When Cs5BiO [Immm, No. 71] is calculated with HSE06 hybrid DFT, the complexity factor of the electrons in HSE06 is 0.9, the electron mass in HSE06, in the lightest direction is 0.19 mₑ, the electron mass in HSE06, in the heaviest direction is 0.21 mₑ, the least vertical distance from the electrons' band to the next, near its edge, in HSE06 is 1.3 eV, the assured complexity factor of the electrons in HSE06 is 0.9 and the assured density-of-states mass of the electrons in HSE06 is 0.19 mₑ.